First-principles data

Ca3AlN3 (P4/mmm)
functional: HSEsol
theoretical bandgap energy: 0.00 eV

RbIrHCl6 (Pm)
functional: hybrid DFT (HSE06)
theoretical bandgap energy: 1.45 eV

PS2 (P2_1)
functional: r2SCAN+rVV10
theoretical bandgap energy: 1.67 eV

Hf2WS2Se4 (Cm)
functional: HSE06+D3(BJ)
theoretical bandgap energy: 0.00 eV

VW2Se4S2 (P3m1)
functional: hybrid DFT (HSE06)
theoretical bandgap energy: 0.00 eV

Ba2Ru2Si2C (C2/m)
functional: hybrid DFT (HSE06)
theoretical bandgap energy: 0.00 eV

Cs4U3Mo3O20 (P1)
functional: hybrid DFT (HSE06)
theoretical bandgap energy: 4.19 eV

In2TeO6 (P321)
functional: DFT (r2SCAN)
theoretical bandgap energy: 2.05 eV

PbBi2Ta2O9 (Cmcm)
functional: hybrid DFT (HSE06)
theoretical bandgap energy: 3.15 eV

HgPu(PO4)2 (C2/m)
functional: hybrid DFT (HSE06)
theoretical bandgap energy: 2.93 eV

SrMgZnGa2 (I-4m2), at a pressure of 3 GPa
functional: hybrid DFT (HSE06)
theoretical bandgap energy: 0.00 eV

MgRh5Zn6 (Immm)
functional: DFT (r2SCAN)
theoretical bandgap energy: 0.00 eV